First-principles data

According to r2SCAN+rVV10 shifted to the HSE06 gap, AcNa3Sb2Se6 (C2/m) has a n(0) of 2.97, an optical permittivity ε_opt of 8.83, an index of refraction at 589 nm of 3.53, a long-wavelength refractive-index anisotropy of 0.222, a birefringence Δn at 589 nm of 0.386 and a direct absorption onset at α = 1 μm⁻¹ of 2.40 eV. According to r2SCAN+U shifted to the HSE06 gap, CaMnO3 (R-3) has a n(0) of 2.20, an optical permittivity ε_opt of 4.83, an index of refraction at 589 nm of 2.30, a long-wavelength refractive-index anisotropy of 0.136, a birefringence Δn at 589 nm of 0.166 and an Abbe number Vd of 16. At the r2SCAN shifted to the HSE06 gap level, AlB12C2 (Cm) shows a n(0) of 3.68, an optical permittivity ε_opt of 13.5, an index of refraction at 589 nm of 2.46, a long-wavelength refractive-index anisotropy of 0.195, a birefringence Δn at 589 nm of 0.707 and a direct absorption onset at α = 1 μm⁻¹ of 1.07 eV. According to r2SCAN shifted to the HSE06 gap+SOC, Al3F12K2Tl (R-3m) has a n(0) of 1.47, an optical permittivity ε_opt of 2.15, an index of refraction at 589 nm of 1.48, a long-wavelength refractive-index anisotropy of 0.004, a birefringence Δn at 589 nm of 0.004 and an Abbe number Vd of 54. At the r2SCAN shifted to the HSE06 gap level, O8PtRb3Tl3 (R-3m) shows a n(0) of 2.18, an optical permittivity ε_opt of 4.74, an index of refraction at 589 nm of 2.32, a long-wavelength refractive-index anisotropy of 0.290, a birefringence Δn at 589 nm of 0.383 and a direct absorption onset at α = 1 μm⁻¹ of 2.80 eV. According to r2SCAN+rVV10 shifted to the HSE06 gap, AgKSe (P63/mmc) has a n(0) of 2.48, an optical permittivity ε_opt of 6.13, an index of refraction at 589 nm of 2.57, a long-wavelength refractive-index anisotropy of 0.602, a birefringence Δn at 589 nm of 0.612 and a direct absorption onset at α = 1 μm⁻¹ of 1.14 eV. At the r2SCAN+rVV10 shifted to the HSE06 gap level, MoSe6W2 (P3m1) shows a n(0) of 3.44, an optical permittivity ε_opt of 11.8, an index of refraction at 589 nm of 4.23, a long-wavelength refractive-index anisotropy of 0.720, a birefringence Δn at 589 nm of 1.480 and a direct absorption onset at α = 1 μm⁻¹ of 1.90 eV. According to r2SCAN+rVV10 shifted to the HSE06 gap, AtK (Fm-3m) has a n(0) of 1.82, an optical permittivity ε_opt of 3.30, an index of refraction at 589 nm of 1.87, an Abbe number Vd of 20, a direct absorption onset at α = 1 μm⁻¹ of 3.95 eV and a computed absorption onset energy minus bandgap of 0.01 eV. According to r2SCAN shifted to the HSE06 gap, GeNa8O18Si6 (R-3m) has a n(0) of 1.57, an optical permittivity ε_opt of 2.48, an index of refraction at 589 nm of 1.59, a long-wavelength refractive-index anisotropy of 0.011, a birefringence Δn at 589 nm of 0.011 and an Abbe number Vd of 71. According to r2SCAN+U+rVV10 shifted to the HSE06 gap, C2H6NiO6 (P21/c) has a n(0) of 1.58, an optical permittivity ε_opt of 2.49, an index of refraction at 589 nm of 1.59, a long-wavelength refractive-index anisotropy of 0.076, a birefringence Δn at 589 nm of 0.081 and an Abbe number Vd of 55. According to r2SCAN+rVV10 shifted to the HSE06 gap, LiNbRb2Se4 (Fddd) has a n(0) of 2.22, an optical permittivity ε_opt of 4.95, an index of refraction at 589 nm of 2.45, a long-wavelength refractive-index anisotropy of 0.074, a birefringence Δn at 589 nm of 0.137 and a direct absorption onset at α = 1 μm⁻¹ of 2.58 eV. At the r2SCAN shifted to the HSE06 gap level, CaO6PuSr2 (P21/c) shows a n(0) of 1.98, an optical permittivity ε_opt of 3.90, an index of refraction at 589 nm of 2.03, a long-wavelength refractive-index anisotropy of 0.030, a birefringence Δn at 589 nm of 0.038 and a direct absorption onset at α = 1 μm⁻¹ of 2.91 eV. At the r2SCAN+rVV10 shifted to the HSE06 gap level, Rb3KCe2Se6 (C2/m) shows a n(0) of 2.31, an optical permittivity ε_opt of 5.36, an index of refraction at 589 nm of 2.86, a long-wavelength refractive-index anisotropy of 0.254, a birefringence Δn at 589 nm of 0.671 and a direct absorption onset at α = 1 μm⁻¹ of 2.02 eV. According to r2SCAN+rVV10 shifted to the HSE06 gap, BiIMgSe2 (C2/m) has a n(0) of 2.89, an optical permittivity ε_opt of 8.35, an index of refraction at 589 nm of 3.28, a long-wavelength refractive-index anisotropy of 0.253, a birefringence Δn at 589 nm of 0.408 and a direct absorption onset at α = 1 μm⁻¹ of 2.41 eV. According to r2SCAN+rVV10 shifted to the HSE06 gap, Br4CsInSn (I4mm) has a n(0) of 2.24, an optical permittivity ε_opt of 5.01, an index of refraction at 589 nm of 2.35, a long-wavelength refractive-index anisotropy of 0.179, a birefringence Δn at 589 nm of 0.138 and a direct absorption onset at α = 1 μm⁻¹ of 1.66 eV. According to r2SCAN shifted to the HSE06 gap, BrHORa (Pnma) has a n(0) of 1.75, an optical permittivity ε_opt of 3.07, an index of refraction at 589 nm of 1.78, a long-wavelength refractive-index anisotropy of 0.029, a birefringence Δn at 589 nm of 0.033 and an Abbe number Vd of 41. According to r2SCAN shifted to the HSE06 gap, Cr2Na2S6Sb (C2/m) has a n(0) of 2.72, an optical permittivity ε_opt of 7.41, an index of refraction at 589 nm of 3.16, a long-wavelength refractive-index anisotropy of 0.474, a birefringence Δn at 589 nm of 0.834 and a direct absorption onset at α = 1 μm⁻¹ of 2.31 eV. At the r2SCAN+rVV10 shifted to the HSE06 gap level, Ba3S7Zr2 (I4/mmm) shows a n(0) of 2.63, an optical permittivity ε_opt of 6.92, an index of refraction at 589 nm of 3.06, a long-wavelength refractive-index anisotropy of 0.013, a birefringence Δn at 589 nm of 0.072 and a direct absorption onset at α = 1 μm⁻¹ of 1.65 eV. At the r2SCAN+U shifted to the HSE06 gap level, Co2Li3NiO6 (C2/m) shows a n(0) of 2.32, an optical permittivity ε_opt of 5.37, an index of refraction at 589 nm of 2.57, a long-wavelength refractive-index anisotropy of 0.349, a birefringence Δn at 589 nm of 0.613 and a direct absorption onset at α = 1 μm⁻¹ of 1.89 eV. At the r2SCAN shifted to the HSE06 gap level, La2H2TeS (P-3m1) shows a n(0) of 2.71, an optical permittivity ε_opt of 7.36, an index of refraction at 589 nm of 2.95, a long-wavelength refractive-index anisotropy of 0.033, a birefringence Δn at 589 nm of 0.041 and a direct absorption onset at α = 1 μm⁻¹ of 2.55 eV. According to r2SCAN shifted to the HSE06 gap, Li5AlO4 (Pmmn) has a n(0) of 1.60, an optical permittivity ε_opt of 2.55, an index of refraction at 589 nm of 1.61, a long-wavelength refractive-index anisotropy of 0.026, a birefringence Δn at 589 nm of 0.028 and an Abbe number Vd of 57. At the r2SCAN+rVV10 shifted to the HSE06 gap level, C22H28Cl6O2Sn2 (P-1) shows a n(0) of 1.78, an optical permittivity ε_opt of 3.18, an index of refraction at 589 nm of 1.83, a long-wavelength refractive-index anisotropy of 0.199, a birefringence Δn at 589 nm of 0.246 and an Abbe number Vd of 20. According to r2SCAN shifted to the HSE06 gap, delafossite YCuO2 (R-3m) has a n(0) of 2.05, an optical permittivity ε_opt of 4.21, an index of refraction at 589 nm of 2.13, a long-wavelength refractive-index anisotropy of 0.143, a birefringence Δn at 589 nm of 0.183 and an Abbe number Vd of 17. According to r2SCAN shifted to the HSE06 gap, Zn4B6O12Te (I-43m) has a n(0) of 1.85, an optical permittivity ε_opt of 3.41, an index of refraction at 589 nm of 1.87, an Abbe number Vd of 46, a direct absorption onset at α = 1 μm⁻¹ of 6.06 eV and a computed absorption onset energy minus bandgap of 0.01 eV. According to r2SCAN shifted to the HSE06 gap, AcF8Li2Pu (I-4) has a n(0) of 1.50, an optical permittivity ε_opt of 2.26, an index of refraction at 589 nm of 1.51, a long-wavelength refractive-index anisotropy of 0.021, a birefringence Δn at 589 nm of 0.022 and an Abbe number Vd of 94. According to r2SCAN+U shifted to the HSE06 gap, AmFeKLaO6 (F-43m) has a n(0) of 2.36, an optical permittivity ε_opt of 5.58, an index of refraction at 589 nm of 2.52, a direct absorption onset at α = 1 μm⁻¹ of 2.88 eV, a computed absorption onset energy minus bandgap of 0.46 eV and a direct absorption onset at α = 10 μm⁻¹ of 3.42 eV. According to r2SCAN+U shifted to the HSE06 gap, CaO6V2Y (Pc) has a n(0) of 2.46, an optical permittivity ε_opt of 6.04, an index of refraction at 589 nm of 3.88, a long-wavelength refractive-index anisotropy of 0.392, a birefringence Δn at 589 nm of 2.546 and a direct absorption onset at α = 1 μm⁻¹ of 2.02 eV. According to r2SCAN+rVV10 shifted to the HSE06 gap, C14H15ClO2S (P-1) has a n(0) of 1.78, an optical permittivity ε_opt of 3.17, an index of refraction at 589 nm of 1.82, a long-wavelength refractive-index anisotropy of 0.280, a birefringence Δn at 589 nm of 0.324 and an Abbe number Vd of 25. According to r2SCAN+rVV10 shifted to the HSE06 gap, Cl7Cu2Sn2 (C2/m) has a n(0) of 2.55, an optical permittivity ε_opt of 6.52, a long-wavelength refractive-index anisotropy of 1.132, a birefringence Δn at 589 nm of 1.814 and a direct absorption onset at α = 1 μm⁻¹ of 1.20 eV. According to r2SCAN+U shifted to the HSE06 gap, Ba5O14V5 (C2/m) has a n(0) of 2.69, an optical permittivity ε_opt of 7.21, a long-wavelength refractive-index anisotropy of 0.157, a direct absorption onset at α = 1 μm⁻¹ of 1.12 eV and a direct absorption onset at α = 10 μm⁻¹ of 1.33 eV. At the r2SCAN+rVV10 shifted to the HSE06 gap level, Cl8Cu2NaRb3 (C2/m) shows a n(0) of 1.70, an optical permittivity ε_opt of 2.88, an index of refraction at 589 nm of 1.84, a long-wavelength refractive-index anisotropy of 0.081, a birefringence Δn at 589 nm of 0.263 and a direct absorption onset at α = 1 μm⁻¹ of 2.34 eV. According to r2SCAN shifted to the HSE06 gap, half-Heusler LiPZn has a n(0) of 2.90, an optical permittivity ε_opt of 8.41, an index of refraction at 589 nm of 3.18, a direct absorption onset at α = 1 μm⁻¹ of 2.62 eV, a computed absorption onset energy minus bandgap of 0.73 eV and a direct absorption onset at α = 10 μm⁻¹ of 3.18 eV.